Simulation summary

formula	symmetry	theory	remark	result
tetragonal SrMg8Ag4	I4/mmm	r2SCAN	-	C_abs/V of a small sphere in water (400–700 nm) 22 μm²/μm³; C_abs/V of a small sphere in water (700–1350 nm) 2.0 μm²/μm³
Si2CN4(100)/ZnO2H2(001) interface	-	r²SCAN+rVV10 with HSE06 band edges	-	valence band discontinuity ΔEv (positive if higher in the film) 0.927 eV; conduction band discontinuity ΔEc (positive if higher in the film) 1.77 eV
I-42d CdSnP2(110) on P4mm BaTiO3(110)	-	r²SCAN+rVV10	-	interfacial work of separation 1.07 J m⁻²; closest atomic contact across the interface 2.10 Å; interface dipole potential 1.60 eV
orthorhombic Ti2PtCu3	Fddd	r2SCAN	-	interband contribution to ε2 at 0.5 eV 95; interband contribution to ε2 at 0.75 eV 67; interband contribution to ε2 at 1 eV 36; interband contribution to ε2 at 1.25 eV 27; interband contribution to ε2 at 1.5 eV 23; interband contribution to ε2 at 2 eV 22
hexagonal Fr2Si4O9	P63/m	HSEsol	-	computed electronic band gap 6.47 eV
Fm-3m Cu(111) on Fm-3m K2O(111), fit 2	-	r²SCAN+rVV10 with HSE06 band edges	this method failed a lab check: a barrier's change between two metals on one substrate	n-type Schottky barrier height 2.57 eV; p-type Schottky barrier height 0.647 eV
triclinic InGaAl10N10As2	P1	PBEsol	-	density of states within about 0.4 eV of the Fermi energy 0.059 states/eV per atom
TmMg(111)/Sc2C(0001) stack	-	r²SCAN+rVV10	-	interfacial work of separation 2.02 J m⁻²; closest atomic contact across the interface 3.16 Å; contact potential -0.44 eV
Co2Si(101)/MgMoO4(110) stack	-	r²SCAN+rVV10	-	closest atomic contact across the interface 1.79 Å; interface dipole potential 0.706 eV
monoclinic KTl3U2S6	C2/m	r²SCAN+rVV10	-	E_hull 40 meV atom⁻¹; cohesive energy Ec 4.47 eV atom⁻¹; mass per unit volume 6.60 g/cc; DFT+SOC formation energy -1.224 eV atom⁻¹
monoclinic LaRhAl11	C2/m	r2SCAN	-	real relative permittivity (n² − k²) at 633 nm -22; absorptive part ε2 of the complex permittivity for 633 nm light 30
hexagonal ScZrB4	P6/mmm	r2SCAN	-	Sc 3d partial density of states at the Fermi level per eV per Sc atom 0.53; Zr 4d partial density of states at the Fermi level per eV per Zr atom 0.48; B 2p partial density of states at the Fermi level per eV per B atom 0.086